First-principles data

Task: estimate the TPSS result for Ga4PAs3 (Pm).
Answer: unit cell volume 180.6 Å³ and number of formula units Z 1